Computed values

According to MS2, GaTi₂N (#194) has a formation energy of -1.29 eV per atom.

According to r2SCAN meta-GGA, monoclinic CoGe has a formation energy of -0.05 eV per atom.

According to r2SCAN+U, NaCu2O4 (I41/a) has a formation energy of -0.71 eV per atom.

According to r2SCAN+rVV10, RbSrAs (P4/nmm) has a formation energy of -0.97 eV per atom.

At the r2SCAN meta-GGA level, Zn₂CoLa₄ (#11) shows a formation energy of -0.15 eV per atom.

According to r2SCAN meta-GGA, Fe₃Ge (#225) has a formation energy of -0.01 eV per atom.

According to r2SCAN meta-GGA, V2RhPt5 (Amm2) has a formation energy of -0.49 eV per atom.

According to r2SCAN meta-GGA, CaMn2Co5 (P-3m1) has a formation energy of -0.09 eV per atom.

According to WC, SnCdCu₂Te₄ (#25) (remark: doubtful: it includes the strain energy of another functional's geometry) has a formation energy of -0.02 eV per atom.

At the vdW-DF-cx level, Al₂Pb₄O₇ (#147) shows a formation energy of -1.85 eV per atom.

According to r2SCAN meta-GGA, Rb2CaH4 (I4/mmm) has a formation energy of -0.43 eV per atom.

According to r2SCAN+rVV10, Tl₂SeO₃ (#12) has a formation energy of -0.92 eV per atom.

According to SevenNet-0 (machine-learned potential), GaAgSO (#1) (P1 configuration, 60% heteroatomic pairs) (remark: doubtful: a label or description may not fit the structure that was computed) has a formation energy of -0.83 eV per atom.

According to HSE06 hybrid DFT, CaPtGaAl2 (I4mm) has a formation energy of -0.81 eV per atom.

According to PET-MAD-S 1.6 (machine-learned potential), RhKS₂ (#164) has a formation energy of -0.97 eV per atom.

At the r2SCAN+rVV10 level, TlSbTe₂ (#166) shows a formation energy of -0.24 eV per atom.

According to HSE06 hybrid DFT, ZrSrTeO₆ (#149) has a formation energy of -2.40 eV per atom.

At the r2SCAN meta-GGA level, Ni3As2Se (P63/mmc) shows a formation energy of -0.28 eV per atom.

At the r2SCAN meta-GGA level, TiGeSi (#15) shows a formation energy of -0.43 eV per atom.

According to r2SCAN+rVV10, Sb3Te2S8 (C2/m) has a formation energy of -0.06 eV per atom.

At the r2SCAN-L level, GaNb₂C (#166) shows a formation energy of -0.51 eV per atom.

At the r2SCAN meta-GGA level, BiSm₂Sb (#194) shows a formation energy of -1.26 eV per atom.

According to GGA-PBEsol, BaCa3BiTe2Br (Immm) has a formation energy of -1.51 eV per atom.

According to MACE-MPA-0 (machine-learned potential), Co₆TiSi₆ (#191) has a formation energy of -0.54 eV per atom.

According to GGA-PBEsol, WTa₂CN₂ (#38) has a formation energy of -0.94 eV per atom.

According to r2SCAN meta-GGA, YB₂C (#51) has a formation energy of -0.57 eV per atom.

At the r2SCAN meta-GGA level, FeHf₂Si (#63) shows a formation energy of -0.51 eV per atom.

According to r2SCAN meta-GGA, BaIn2Al2 (I4/mmm) has a formation energy of -0.39 eV per atom.

At the r2SCAN+U level, TcNiF₆ (#148) shows a formation energy of -2.43 eV per atom.

At the GGA-PBEsol level, Al2Mo3O12 (P21/c) shows a formation energy of -2.32 eV per atom.

According to GGA-PBEsol, NiIrLa (#74) has a formation energy of -0.55 eV per atom.

At the HSE06 hybrid DFT level, WMnSr₂O₆ (#14) (remark: not the ground state) shows a formation energy of -2.61 eV per atom.